When cubic Na3PSe4 (space group I-43m) is calculated with r2SCAN+rVV10, the volume of the unit cell is 380.0 Å³ and the number of formula units Z is 2. When Ti2O3 (space group P-3m1) is calculated with DFT-PBEsol, the volume of the conventional unit cell (5 atoms) is 54.51 Å³ and the volume per atom is 10.90 Å³. When Au<sub>3</sub>C<sub>6</sub>Cs<sub>2</sub>K (space group No. 12) is calculated with GAM, the unit cell volume is 696.7 Å³ and the number of atoms in the cell is 24. When Cd<sub>4</sub>CuSe<sub>5</sub> (space group No. 119) is calculated with r2SCAN+rVV10, the cell volume is 530.6 Å³ and the number of atoms in the cell is 20. We ran DFT-PBEsol on HgMg<sub>2</sub>MnTe<sub>4</sub> (space group No. 156) (remark: not the ground state) and found that its cell volume V is 262.9 Å³ and its number of formula units Z is 1. When Ca<sub>2</sub>RuZn<sub>3</sub> (space group No. 166) is calculated with DFT-r2SCAN, the unit cell volume (hexagonal axes, Z = 3) is 334.4 Å³. When GeNiTi (space group No. 189) is calculated with SOGGA, the volume of the conventional unit cell is 120.6 Å³ and the number of atoms in the cell is 9. We ran DFT-PBEsol on MgCd4Se3Te2 (space group R3m) and found that its conventional cell volume (hexagonal axes) is 907.2 Å³, its number of formula units Z is 3 and its volume per atom is 30.24 Å³. We ran GFN1-xTB (tight binding) on MoSe<sub>4</sub>W (space group No. 187) and found that its unit cell volume is 116.1 Å³ and its number of formula units Z is 1. When ThRuSn (space group Pnma) is calculated with DFT-r2SCAN, the cell volume V is 273.7 Å³ and the number of atoms in the cell is 12. We ran DFT-PBEsol on ZrMoN2 (space group Pnma) and found that its unit cell volume (16 atoms) is 172.5 Å³. We ran DFT-r2SCAN on RbLuS2 (space group P63/mmc) and found that its unit cell volume (8 atoms) is 208.8 Å³.